Computed values

cubic Au1 Ca1 La1 Pd1 [F-43m]
functional: DFT-PBEsol
unit cell volume: 374.2 Å³
number of formula units Z: 4

tetragonal Ag1 Cu6 Pt1 [P4/mmm]
functional: r²SCAN-L
unit cell volume (8 atoms): 104.6 Å³